DFT results

r2SCAN+rVV10 gives hexagonal BaCdOTe (space group No. 186) an electric field gradient V$_{zz}$ at Ba of 15.9 ×10²¹ V/m², an EFG asymmetry parameter η at the Ba site of 0.00, a Ba quadrupolar coupling constant C$_Q$ (absolute value) of 90.5 MHz, a frequency of the uppermost Ba NQR line of 45.3 MHz, an electric field gradient V$_{zz}$ at Cd of -10.4 ×10²¹ V/m² and an EFG asymmetry parameter η at the Cd site of 0.00.